According to r2SCAN shifted to the HSE06 gap + SOC, GaPoCl (space group Pnnm) has a calculated energy difference ΔE (absorption onset minus band gap) of 0.02 eV, an energy at which direct absorption first reaches 10 per micrometre of 2.24 eV, an α at 589 nm (direct transitions only) of 7.5 per μm and a maximum theoretical PV efficiency for a 0.5-micrometer-thick absorber (direct absorption only) of 29.2 %.